rev-vdW-DF2 run on rucklidgeite (PbBi2Te4), atomically thin sheet, 2 layers finished: cleavage energy = 0.34 J/m²
vdW-DF-C09 run on Na2H6SnO6 (R-3), atomically thin sheet, 2 layers finished: cleavage energy = 0.63 J/m²
LDA run on MoReS4 (Cm), atomically thin sheet, 1 layer finished: cleavage energy = 0.36 J/m²
LDA run on NbWTe4 (Cm), atomically thin sheet, 1 layer finished: cleavage energy = 0.43 J/m²
MACE-MPA-0+D3(BJ) (machine-learned potential) run on 4H-SnS2, atomically thin sheet, 1 layer finished: cleavage energy = 0.38 J/m²
PET-OMAD-S+D3(BJ) (machine-learned potential) run on Sn3SSe5 (Cm), atomically thin sheet, 2 layers finished: cleavage energy = 0.62 J/m²
PBE+D3(BJ) run on 1T-SnSe2 (P-3m1), atomically thin sheet, 1 layer finished: cleavage energy = 0.36 J/m²
PBE+D3(BJ) run on Ga2TeSe (Cm), atomically thin sheet, 2 layers finished: cleavage energy = 0.34 J/m²
PBE+D3(BJ) run on GaS (P63mc), sheet, 2 layers finished: cleavage energy = 0.29 J/m²
r2SCAN+rVV10 run on rhombohedral MoS2, atomically thin sheet, 2 layers finished: cleavage energy = 0.37 J/m²
r2SCAN+D3(BJ) run on tetragonal BiOBr (P4/nmm), atomically thin sheet, 3 layers finished: cleavage energy = 0.32 J/m²
PET-OMAD-S+D3(BJ) (machine-learned potential) run on Janus SnSSe (P3m1), sheet, 4 layers finished: cleavage energy = 0.58 J/m²
PET-OMat-S+D3(BJ) (machine-learned potential) run on PbF4 (I4/mmm), atomically thin sheet, 3 layers finished: cleavage energy = 0.37 J/m²
PBE+D3(BJ) run on Bi2Te2Se (R3m), sheet, 2 layers finished: cleavage energy = 0.48 J/m²
PBE+D3(BJ) run on Zn2PBr (R3m), sheet, 3 layers finished: cleavage energy = 0.32 J/m²
PBE+D3(BJ) run on InGaSSe (P3m1), sheet, 2 layers finished: cleavage energy = 0.29 J/m²
PET-OMat-S+D3(BJ) (machine-learned potential) run on Ga2SeS (P63mc), sheet, 2 layers finished: cleavage energy = 0.30 J/m²
PBE+D3(BJ) run on BiSbI6 (R3), atomically thin sheet, 1 layer finished: cleavage energy = 0.21 J/m²
SevenNet-l3i5+D3(BJ) (machine-learned potential) run on WMo2S4Se2 (Cm), atomically thin sheet, 1 layer finished: cleavage energy = 0.55 J/m²
PBE+D3(BJ) run on In2SeS (R3m), atomically thin sheet, 1 layer finished: cleavage energy = 0.30 J/m²
LDA run on BN (P-6m2), atomically thin sheet, 1 layer finished: cleavage energy = 0.16 J/m²
PET-OMat-S+D3(BJ) (machine-learned potential) run on 1T-HfSe2 (P-3m1), sheet, 1 layer finished: cleavage energy = 0.42 J/m²
PBE+D3(BJ) run on WReS2Te2 (Pm), atomically thin sheet, 1 layer finished: cleavage energy = 0.54 J/m²
rev-vdW-DF2 run on CdTeMoO6 (P-42_1m), atomically thin sheet, 2 layers finished: cleavage energy = 0.45 J/m²
PBE+D3(BJ) run on LuVS6 (Pm), sheet, 2 layers finished: cleavage energy = 0.48 J/m²
PET-OMAD-S+D3(BJ) (machine-learned potential) run on Hf3TiS8 (P-3m1), sheet, 2 layers finished: cleavage energy = 0.73 J/m²
LDA run on PbZrBr6 (P312), atomically thin sheet, 2 layers finished: cleavage energy = 0.14 J/m²
PET-OMat-S+D3(BJ) (machine-learned potential) run on As2Se3 (R-3m), atomically thin sheet, 3 layers finished: cleavage energy = 0.36 J/m²
rev-vdW-DF2 run on C (Fmmm), sheet, 1 layer finished: cleavage energy = 0.36 J/m²
SevenNet-l3i5+D3(BJ) (machine-learned potential) run on BiSb5Se2Te7 (Cm), atomically thin sheet, 1 layer finished: cleavage energy = 0.42 J/m²
rVV10 run on Mo2Te3S (Cm), atomically thin sheet, 2 layers finished: cleavage energy = 0.47 J/m²
rev-vdW-DF2 run on Ge2SSe (P2_1/m), atomically thin sheet, 3 layers finished: cleavage energy = 0.51 J/m²